r2SCAN + spin-orbit coupling predicts that Fe5Pd6Au (Immm) has an orbital moments (spins along a, Au) of 0.035 μB.
r2SCAN+rVV10 gives CsRbAg2HfSe4 (P2) an electrons per atom (filled shells, Hf 5d) of 2.9, an electrons per atom (filled shells, Se 4p) of 4.8 and a band centre from the valence band top (filled shells, Se 4p) of -2.12 eV.